First-principles data

formula & space group & theory & result \\
\hline
Mg$_{5}$La$_{3}$Ca & P$\bar{3}$m1, No. 164 & r²SCAN & ΔE$_{f}$ -0.1 eV/atom \\
La3RhPd2In3 & P-62m & r²SCAN & electronic DOS at the Fermi energy 0.69 per eV per atom \\